DFT results

Ba(OH)Br·2H2O (space group P4/nmm) by r²SCAN+rVV10 -> energy separation ΔE to the next valence band 0.00 eV
C8H24As6BiN2RbS12 (space group R-3) by r²SCAN+rVV10 -> energy separation ΔE to the next valence band 0.21 eV
Na3Ag(NO3)4 (space group R32) by r2SCAN -> energy separation ΔE to the next valence band 0.00 eV
sodium tetrafluoroaluminate (space group Cmcm) by r2SCAN -> energy separation ΔE to the next valence band 0.09 eV
Na2PbMgF6 (space group R3) by r2SCAN -> energy separation ΔE to the next valence band 1.56 eV
Ba2La2Ge4O13 (space group C2/c) by r2SCAN -> energy separation ΔE to the next valence band 0.00 eV
ordered Cs1.5K0.5CrO4 (space group P-3m1) by r2SCAN -> energy separation ΔE to the next valence band 0.00 eV
ordered Mg0.25Zn0.75Se (space group I-42m) by r2SCAN -> energy separation ΔE to the next valence band 0.00 eV
Ti2Pd2AlSb (space group I-42d) by r2SCAN -> energy separation ΔE to the next valence band 0.00 eV